Calculated properties

Q: What does r2SCAN give for ordered RuSi0.75Ge0.25 (R3)?
A: The volume is 13.3 Å³ per atom.

Task: estimate the r2SCAN with HSE06 band edges result for an oxygen interstitial in YSc3O6 (Ia-3) (Δμ at the growth limit of lowest defect ΔHf).
Answer: formation energy with Fermi level at valence band top (charge +1) 1.61 eV, formation energy with Fermi level at valence band top (charge 0) 2.52 eV, formation energy with Fermi level at valence band top (charge -1) 4.63 eV and formation energy with Fermi level at valence band top (charge -2) 6.15 eV

Q: What does HSE06 give for C10H10O7 (P-1)?
A: The calculated least direct gap is 4.70 eV and the calculated band gap with spin-orbit coupling is 4.54 eV.

Q: What does r2SCAN+rVV10 give for C2HCl5 (P21/c)?
A: The electrons per atom (filled shells, C 2p) is 2.9, the electrons per atom (filled shells, H 1s) is 0.7, the band centre from the valence band top (filled shells, H 1s) is -5.60 eV, the electrons per atom (filled shells, Cl 3p) is 5.1 and the band centre from the valence band top (filled shells, Cl 3p) is -1.90 eV.

Task: estimate the r2SCAN result for Y3Ni2Si4 (C2/m).
Answer: volume 17.7 Å³ per atom

Q: What does r2SCAN+rVV10 give for Rb4Au2BiSb (Amm2)?
A: The energy above hull is 0.0 meV/atom, the cohesive energy is 2.57 eV/atom, the density is 5.93 g/cm³ and the formation energy with spin-orbit coupling is -0.514 eV/atom.

Task: estimate the PBEsol result for Ti3Ru2Au (P4/mmm) (remark: without LO-TO splitting).
Answer: top optical phonon 317 cm⁻¹

Task: estimate the r2SCAN+rVV10 result for monoclinic lanthanum disilicate (100) covered by cubic aluminum(100).
Answer: shortest distance across 1.79 Å and interface dipole 1.09 eV

Q: What does r2SCAN+U shifted to the HSE06 gap give for CsMnCrF6 (P312)?
A: The refractive index at 589 nm (across c) is 1.47 and the refractive index at 589 nm (along c) is 1.45.

Task: estimate the r2SCAN result for ScTaOs2 (Fm-3m).
Answer: shear modulus 136 GPa and Young's modulus 345 GPa

Task: estimate the r2SCAN result for TiCrMn(110) surface (Amm2).
Answer: surface energy 2.20 J/m²

Task: estimate the r2SCAN+rVV10 result for AgMg(110) on Si-ended RuSi(111) (caesium chloride structure).
Answer: work of separation 2.02 J/m², work of adhesion (at most twice the metal's surface energy) 2.02 J/m², contact angle 32 degrees and spacing 1.97 Å

Q: What does r2SCAN+rVV10 with HSE06 band edges give for the hexagonal beryllium oxide (10-10)/rhombohedral thallium bismuth sulfide (10-14) heterointerface?
A: The valence offset (film less substrate) is -3.58 eV and the conduction offset (film less substrate) is 5.62 eV.

Q: What does r2SCAN+rVV10 give for C10H16B2N2O2 (C2/c)?
A: The energy above hull is 231 meV/atom, the cohesive energy is 4.74 eV/atom and the density is 1.31 g/cm³.

Task: estimate the r2SCAN result for Ce2VWN6 (P21/c).
Answer: colour CIELAB (L*) 74, colour CIELAB (a*) -1, colour CIELAB (b*) 4 and colour CIELAB (C*) 4

Q: What does TASK give for MgCuP (F-43m)?
A: The hole mass (harmonic mean over directions) is 0.326 m_e.

Task: estimate the r2SCAN result for Li13In3 (Fd-3m).
Answer: mean Bader charge (Li) 0.84 e and mean Bader charge (In) -3.63 e

Q: What does rVV10 give for HfZr2SSe5 (Cm)?
A: The hole mass (harmonic mean over directions) is 0.457 m_e, the shear modulus (Hill average) is 22.77 GPa, the Young's modulus (Hill average) is 56.34 GPa, the highest zone-centre vibration of the computed cell is 279.9 cm⁻¹, the energy of mixing from Zr3SSe5 and Hf3SSe5 in the P31m structure is 0.314 meV/atom and the Poisson's ratio (Hill average) is 0.237.

Q: What does r2SCAN+U ΔSCF, scaled to measurement give for Ca3Al2Si3O12 (Ia-3d)?
A: The energy of Ce³⁺'s lowest 4f-5d absorption is 2.72 eV and the energy of Ce³⁺'s 5d-4f emission is 2.47 eV.

Task: estimate the r2SCAN result for Ba2Au5Ga (I4mm).
Answer: wavelength (dip in reflectance) 630 nm and reflectance (dip in reflectance) 52 %

Task: estimate the r2SCAN result for Nb3Ni2 (I4/mmm) (cell parameters taken from Nb3Pd2).
Answer: density of states within about 0.2 eV of the Fermi level 1.004 states/eV per atom

Q: What does r2SCAN give for Dy5Si3B (P63/mcm)?
A: The colour CIELAB (L*) is 73, the colour CIELAB (a*) is 0.00, the colour CIELAB (b*) is 1 and the colour CIELAB (C*) is 1.

Q: What does r2SCAN+U+rVV10 give for RbKMnCl6 (P312)?
A: The field gradient Vzz (Cl) is 21.0 ×10²¹ V/m², the field gradient's asymmetry (Cl) is 0.10, the quadrupole coupling size (Cl) is 41.6 MHz and the highest NQR line (Cl) is 20.8 MHz.

Q: What does r2SCAN give for Ac3Al4Sn2 (C2/m)?
A: The reflectance (450 nm) is 49 %, the reflectance (550 nm) is 47 %, the reflectance (633 nm) is 54 % and the reflectance (650 nm) is 55 %.